Calculated properties

Q: What does r2SCAN+rVV10 give for IrSe2Br12 in C2/m, no. 12?
A: The magnetic moment on the iridium atom is 0.50 Bohr magnetons.

Task: estimate the GGA-PBEsol result for HfZrMo2 in P4/mmm, no. 123 (lattice parameters set to HfTaMo2 values).
Answer: ρ(300 K) 26 uOhm cm

Q: What does r²SCAN give for NaRhS2 in P-3m1?
A: The Debye temperature Θ_D from the average sound velocity is 387.4 K.

Q: What does HSE06 + spin-orbit coupling give for Mg3BN3 in P4/mmm?
A: The intrinsic Seebeck coefficient at 900 K is -237 uV/K.

Task: estimate the r2SCAN with HSE06 band edges result for the point defect Vac_In in zinc-blende indium nitride (chemical potentials set by the host's decomposition products) (remark: further charges may be stable).
Answer: formation energy in the +3 charge state with the Fermi level at the valence band maximum 3.65 eV and formation energy in the +2 charge state with the Fermi level at the valence band maximum 3.49 eV

Q: What does HSE give for Au2SiS3 in Cmc21?
A: The calculated minimum vertical gap between the valence and conduction bands is 2.32 eV, the calculated E_g^SOC is 1.76 eV and the calculated minimum vertical band gap in the presence of SOC is 2.19 eV.

Q: What does r2SCAN+rVV10 give for F-43m SiGe(110) on P31c Si3N4(10-10)?
A: The work of interfacial separation is 2.53 J m⁻², the shortest interfacial contact distance is 1.73 angstrom and the dipole potential step across the interface is 0.72 eV.

Task: estimate the r2SCAN+rVV10 result for rhombohedral CaPdF6(01-12) on a rhombohedral aluminum carbide (0001) substrate.
Answer: work of interfacial separation 2.59 J m⁻², shortest interfacial contact distance 1.71 angstrom and dipole potential step across the interface 2.88 eV

Task: estimate the HSE06 + spin-orbit coupling result for n-type carriers in SrCaGe in Pnma, no. 62.
Answer: absolute Seebeck coefficient S(T = 300 K) at doping level N = 1e+18 cm⁻³ -365 uV/K, absolute Seebeck coefficient S(T = 300 K) at doping level N = 1e+19 cm⁻³ -176 uV/K, absolute Seebeck coefficient S(T = 300 K) at doping level N = 1e+20 cm⁻³ -52 uV/K and absolute Seebeck coefficient S(T = 300 K) at doping level N = 1e+21 cm⁻³ -39 uV/K

Task: estimate the r²SCAN result for MnFeGe in P-3m1, no. 164.
Answer: resistivity–mean free path product along the worst axis 18.5 ×10⁻¹⁶ Ω m² and transport spin polarization 18 %

Q: What does r2SCAN+rVV10 give for I-copper(I) tetrathiomolybdate in I-42m, no. 121?
A: The rigidity modulus is 22 GPa and the Young's modulus E is 54 GPa.

Q: What does r2SCAN+rVV10 give for CaBi2O4 in R-3m, no. 166?
A: The 6s-projected electron count per Bi site in the occupied bands is 1.7, the DOS-weighted average of E − E_VBM over occupied Bi 6s states is -8.20 eV, the 6p-projected electron count per Bi site in the occupied bands is 1.6, the DOS-weighted average of E − E_VBM over occupied Bi 6p states is -3.12 eV, the 2p-projected electron count per O site in the occupied bands is 5.1 and the DOS-weighted average of E − E_VBM over occupied O 2p states is -1.98 eV.